Simulation summary

Crystal	Symmetry	Theory	Mean Bader atomic volume of yttrium [Å^3]	Mean Bader atomic volume of iridium [Å^3]	Mean Bader atomic volume of silicon [Å^3]
Y2Ir3Si4	Cmce, orthorhombic	r2SCAN	13.9	21.6	13.4